Computed values

| Crystal | Space group | System | Method | Remark | Result |
|---|---|---|---|---|---|
| WTa2CB2 | Amm2 | - | HSE06 | - | mean density of states in a window of roughly ±0.2 eV centred on EF 0.416 states/eV per atom |
| Bi2GaInS2 | Cm | shear strain of +2.25% between the [001] and [010] directions | r2SCAN+D3(BJ) | - | lowest ω_opt(Γ) (< 0 if imaginary) 44.51 cm^-1 |
| CoMoNb | P3m1 | - | PBEsol+DMFT | - | max. long-lived d moment (PM state) 0.484 Bohr magnetons; maximum short-time (τ = 0) d-shell moment 1.779 Bohr magnetons; ratio of the quasiparticle effective mass to the band mass 1.563 |
| AgNb2F12 | P-1 | - | HSE06+D3(BJ) | - | mean density of states in a window of roughly ±0.4 eV centred on EF 0.188 states/eV per atom |
| Cs3TlCl6 | P21/c | - | r2SCAN+rVV10 | - | E above hull 41 meV/atom; cohesive energy of the solid 3.08 eV per atom; mass density 3.73 g/cm^3; formation enthalpy with spin-orbit coupling -1.816 eV per atom |
| Rh4HoB4 | P42/nmc | - | r2SCAN | - | principal EFG component Vzz at the Rh site -3.02 ×10²¹ V/m²; electric field gradient asymmetry η at the rhodium nucleus 0.51; principal EFG component Vzz at the B site -0.42 ×10²¹ V/m²; electric field gradient asymmetry η at the boron nucleus 0.46; magnitude of the B quadrupole coupling constant 0.416 MHz; B NQR frequency ν_NQR (highest line) 0.215 MHz |
| alpha-As2Te3 | C2/m | hole trapped by its own lattice distortion | r2SCAN+rVV10 | no self-trapped carrier was found | EST 0.00 eV |
| CdC7H2O6·3H2O | P1 | - | r2SCAN | - | per-atom electron population of the occupied Cd(4d) states 10; centre of gravity of the occupied Cd 4d states with respect to the top of the valence band -5.77 eV; per-atom electron population of the occupied H(1s) states 0.4; centre of gravity of the occupied H 1s states with respect to the top of the valence band -6.40 eV; per-atom electron population of the occupied C(2p) states 2.4; centre of gravity of the occupied C 2p states with respect to the top of the valence band -5.33 eV |
| VPd2/ZnO(0001) stack | - | - | r2SCAN with HSE06 band edges | this method failed its lab check | Schottky barrier to the conduction band -0.72 eV; Schottky barrier to the valence band 3.22 eV |
| IrMnO4 | I41md | - | HSE06 | - | computed single-spin-channel band gap 2.40 eV |
| cubic Y2O3 | Ia-3 | calcium–calcium defect pair (Ca(Y)–Ca(Y)) | HSE06 | - | charge-state transition level (0/2-) referenced to the VBM 1.13 eV; charge-state transition level (0/2-) under the CBM 4.53 eV |
| BaNiS2O8 | C2/m | - | r2SCAN+U | - | ⟨V_Bader⟩(Ba) 24.9 Å3; ⟨V_Bader⟩(Ni) 8.7 Å3; ⟨V_Bader⟩(S) 3.5 Å3; ⟨V_Bader⟩(O) 15.1 Å3 |
| Zn3IrCa3 | C2/m | - | r2SCAN | - | plasma frequency ωp 2.92 eV; rms Fermi velocity ⟨v_F²⟩^(1/2) 3.71 ×10⁵ m/s; product of resistivity and mean free path 24.5 ×10⁻¹⁶ Ω m²; minimum plasma frequency 2.22 eV; maximum Drude plasma frequency 3.43 eV; ρλ along the most favorable axis 19.1 ×10⁻¹⁶ Ω m² |
| MnLiKS2 | I-4m2 | - | r2SCAN | - | magnitude of the Li quadrupole coupling constant 0.0063 MHz; Li NQR frequency ν_NQR (highest line) 0.0032 MHz; principal EFG component Vzz at the Mn site 2.09 ×10²¹ V/m²; electric field gradient asymmetry η at the manganese nucleus 0.00; magnitude of the Mn quadrupole coupling constant 16.7 MHz; Mn NQR frequency ν_NQR (highest line) 5.00 MHz |
| B2 TlLa | - | - | r2SCAN | - | dω/dP of the highest-frequency phonon 3.6 cm-1/GPa; −d ln ω_max/d ln V 2.60; minimum mode Grüneisen parameter γ_min (ω ≥ 50 cm-1) 2.6; bulk modulus of elasticity 52 GPa |
| Ag6SiO8Se | I41/amd | - | HSE06 + spin-orbit coupling | - | intrinsic electrical conductivity divided by the relaxation time at 600 K 0.0016 ×10¹⁸ per Ω m s; intrinsic electrical conductivity divided by the relaxation time at 900 K 0.039 ×10¹⁸ per Ω m s |
| AlSeCl7 | P1 | - | r2SCAN+rVV10 shifted to the HSE06 gap | - | direct absorption onset at α = 1 μm⁻¹ 4.11 eV; computed energy difference ΔE (absorption onset minus band gap) 0.01 eV; direct absorption onset at α = 10 μm⁻¹ 4.23 eV; direct optical absorption coefficient α at λ = 589 nm 0.00 per μm; ideal solar cell efficiency η (thickness L = 0.5 μm, direct absorption) 0.0 % |
| La4Ba2SO7 | R3m | under biaxial strain of +3% in the (0001) plane | r2SCAN | without LO-TO splitting | highest phonon wavenumber at q = 0 (without LO–TO splitting) 444 cm^-1 |
| CoFe5 | P-3m1 | - | Meep, on r2SCAN | - | WGP ER (λ = 193 nm) 6.4 dB; wire-grid polarizer transmittance at 193 nm 22 % |
| C10H14CdN4O4 | P-1 | - | r2SCAN+rVV10 | - | bulk-to-shear modulus ratio 2.72; longitudinal wave velocity 3.25 km s⁻¹; transverse sound velocity 1.61 km s⁻¹; average elastic wave velocity vm 1.81 km s⁻¹; TD 256 K; theoretical minimum κL 0.81 W/mK |
| HfYF7 | P21 | conduction-band electrons | HSE06 + spin-orbit coupling | - | Seebeck coefficient at 600 K and a carrier concentration of 1e+18 cm⁻³ -710 μV K⁻¹; Seebeck coefficient at 600 K and a carrier concentration of 1e+19 cm⁻³ -512 μV K⁻¹; Seebeck coefficient at 600 K and a carrier concentration of 1e+20 cm⁻³ -315 μV K⁻¹; Seebeck coefficient at 600 K and a carrier concentration of 1e+21 cm⁻³ -131 μV K⁻¹ |
| ScO6P | P21/c | - | r2SCAN shifted to the HSE06 gap | - | direct absorption onset at α = 1 μm⁻¹ 4.57 eV; computed energy difference ΔE (absorption onset minus band gap) 0.04 eV; direct absorption onset at α = 10 μm⁻¹ 4.77 eV; direct optical absorption coefficient α at λ = 589 nm 0.00 per μm; ideal solar cell efficiency η (thickness L = 0.5 μm, direct absorption) 0.0 % |
| κ-Al2O3 | - | substitutional cobalt on the aluminum site, position 4a, x/a = 0.18, y/b = 0.66, z/c = 0.01 | r2SCAN with HSE06 band edges | - | zero-phonon energy for electron capture at a centre of charge +1 5.57 eV; relaxation energy for electron capture in charge state +1 0.93 eV; mean energy of the phonons coupled to electron capture by a center of charge +1 87 meV; lower bound on the Huang–Rhys factor S for electron capture in charge state +1 10.7; classical energy barrier to non-radiative electron capture by the defect in charge state +1 5.75 eV; PL band maximum ħω_max for radiative capture of a CBM electron in charge state +1 4.64 eV |
| OsZr2Si2 | P4/mbm | - | r2SCAN | - | L* (CIELAB colour) 76; CIE a* 4; b* value 4; C* 5 |